Calculated properties

| Compound | Space group | System | Method | Remark | Result |
|---|---|---|---|---|---|
| ZnSnSb2 | I-42d | (110) surface, ending in Sb over ZnSn, from the bulk band edges | r²SCAN+rVV10 | - | surface ionization energy 4.6 eV |
| LiCl2 | P-1 | (100) surface, slab thickness = 17.5 Å | WC | - | surface ionization energy 6.9 eV |
| MgCdTe2 | Cm | (30-1) surface, ending in MgCdTe2 over MgCdTe2, from the bulk band edges | HSE | - | surface ionization energy 6.1 eV |
| ordered HgSe0.5Te0.5 | P-4m2 | (100) surface, slab thickness = 6.7 Å | r²SCAN | - | surface ionization energy 5.2 eV |
| Ag2BeGeS4 | I-4 | (001) surface, a half-occupied layer of AgBe termination above 2 S, from the bulk band edges | HSE | - | surface ionization energy 6.9 eV |
| BaGdZn3GaO7 | P63mc | (10-10) surface, ending in half a plane of O over BaGdZn, from the bulk band edges | r²SCAN | - | surface ionization energy 5.4 eV |
| Ni(VO)2(PO4)2 | P21/c | (10-1) surface, V termination above 2 O, from the bulk band edges | HSE | - | surface ionization energy 7.0 eV |
| ordered Mg0.2Hg0.8Te | I-4m2 | (001) surface, a half-occupied layer of Hg termination above Te, Hg, Te, Hg, Te and Hg, from the bulk band edges | HSE | - | surface ionization energy 5.2 eV |
| Sm(SeO3)Cl | Pnma | (010) surface, O termination above SmSeOCl, from the bulk band edges | HSE | 4f levels left out | surface ionization energy 8.3 eV |
| ordered Sb2S0.5Se0.5Te2 | - | ultrathin sheet, uniaxial ε = +1% along the shortest lattice translation | GGA-PBEsol | doubtful | ionization energy 4.9 eV |
| BaAl2O(BO3)2 | R32 | (10-14) surface, AlO termination above O, from the bulk band edges | HSE | - | surface ionization energy 7.3 eV |
| Na2TlPS4 | I-42m | (100) surface, slab thickness = 7.0 Å | HSE | - | surface ionization energy 6.3 eV |
| Ag2SiAs2 | I-42d | (110) surface, slab thickness = 12.0 Å | r²SCAN+D3(BJ)-ATM | - | surface ionization energy 5.2 eV |
| Mg4CdTe5 | R3m | (11-20) surface, 9.1 Å film | r²SCAN | - | surface ionization energy 6.0 eV |
| Ge2ON2 | Cmc21 | (110) surface, GeN termination above O, from the bulk band edges | r²SCAN | - | surface ionization energy 7.3 eV |
| Ca5As4P4 | C2/m | (131) surface, P termination above As, from the bulk band edges | HSE | - | surface ionization energy 4.7 eV |